Calculated properties

Hf2 O8 Sn1 Zr1 (I-42m) / MACE-MPA-0+D3(BJ) (machine-learned potential) / volume of the conventional unit cell (Z = 2): 273.1 Å³
hexagonal magnesium diboride / optB88-vdW / volume of the conventional unit cell: 29.22 Å³ / number of formula units Z: 1
S11 Te1 Zr4 (Pm) / r2SCAN+rVV10 / volume of the conventional unit cell (16 atoms): 351.2 Å³ / volume per atom: 21.95 Å³
Al1 As1 Ga2 P2 (Imm2) / r2SCAN / volume of the conventional unit cell (Z = 2): 253.5 Å³ / volume per atom: 21.13 Å³
Ga2 Li2 S3 Se1 (C2) / r2SCAN / volume of the conventional unit cell: 332.3 Å³ / number of formula units Z: 2
C18H15BrO3 (P-1) / r2SCAN+rVV10 / volume of the conventional unit cell: 710.4 Å³ / number of atoms in the cell: 74
O6 Sn1 Sr2 Ti1 (P4/mmm) / LDA / volume of the conventional unit cell: 122.9 Å³ / number of atoms in the cell: 10
trigonal Cs3Bi2Cl9 (P-3m1) / PBE / volume of the conventional unit cell (14 atoms): 520.2 Å³ / volume per atom: 37.16 Å³